{"formula": "orthorhombic Li2Se (dilithium selenide)", "sg": "Fdd2", "xc": "PBEsol+D3", "calculated band gap [eV]": 2.65}